Compound, Space group, Theory, Remark, Result
TiGe, Pnma, PBEsol, -, total spin moment 0.00 μB/formula unit
GaMn, "Pm-3m, #221", PBE, not the ground state, magnetic moment per formula unit 0.00 μB
GdGa, Cmcm, r2SCAN, -, magnetic moment 7.65 μB per formula unit
CsUVO6, "P21/c, #14", r2SCAN, -, total magnetic moment 0.00 μB per formula unit
AlFeB2O6, "R-3, #148", r²SCAN-L, not the ground state, magnetic moment 5.0 μB per formula unit
Cs2PbSi, "I41cd, #110", r2SCAN, -, total spin moment 0.00 μB/formula unit
CoNi, "Pm-3m, #221", PBEsol, -, total spin moment 2.28 μB per formula unit
CuCd4O(OH)3Cl4, "P3m1, #156", r²SCAN+rVV10, -, net magnetic moment 0.00 μB/formula unit
Fe4CoRh, "F-43m, #216", PBEsol+SOC, another spin order may be lower, total spin moment 11.07 μB per formula unit
perovskite LaZrO2N, -, r2SCAN, -, net magnetic moment 0.00 μB/formula unit
RhPd2Pt3, "P4/mmm, #123", r2SCAN, -, total magnetic moment 2.61 μB per formula unit
MnSn, "P6/mmm, #191", r2SCAN, -, total spin moment 0.00 μB per formula unit
Na3RhSi, "P4/nmm, #129", r2SCAN, -, total spin moment 0.00 μB/formula unit
CrTi2O6, "C2/c, #15", PBE, -, magnetic moment 2.00 μB per formula unit
NiFe, "R-3m, #166", MS2, -, magnetic moment 3.34 μB per formula unit
LaFe2Sn, "P63/mmc, #194", AM05, another spin order may be lower, magnetic moment 3.35 μB/formula unit
CuPt2F12, "P-1, #2", r²SCAN+rVV10, -, net moment 3.0 μB/formula unit
CoAg, R-3m, r2SCAN, another spin order may be lower, total magnetic moment 1.87 μB per formula unit
palladium trichloride (PdCl3), "Immm, #71", r²SCAN+rVV10, the magnetic order is undecided, magnetic moment per formula unit 0.1 μB
Sn2VO6, "P21/c, #14", r²SCAN+U+rVV10, the magnetic order is undecided, total magnetic moment 1.00 μB per formula unit
Ho3Ag2F11, "Pm, #6", r2SCAN, 4f moments left out, total magnetic moment 0.00 μB per formula unit
POCl3, P21/c, r²SCAN+D4, -, magnetic moment 0.00 μB per formula unit
MgHfN2, "P-6, #174", r2SCAN, -, total spin moment 0.00 μB per formula unit
Cu2(HCO3)(NO3)3, "P21, #4", r²SCAN+U+rVV10, -, M_tot 0.00 μB per formula unit